DFT results

Ti2Au6In (C2/m) by r2SCAN -> unit cell volume (18 atoms) 315.5 Å³
AgF2 (I4/mcm) by r2SCAN -> unit cell volume (24 atoms) 331.4 Å³, volume per atom 13.81 Å³
YbNi2As2 (I4/mmm) by HSE06 -> unit cell volume 160.2 Å³, number of atoms in the cell 10
LaTaO4 (Cmc21) by PBEsol -> unit cell volume (Z = 4) 324.2 Å³, volume per atom 13.51 Å³